Computed values

CuCo5Te8 [#216]
functional: DFT-r2SCAN
enthalpy of formation: -0.1 eV atom⁻¹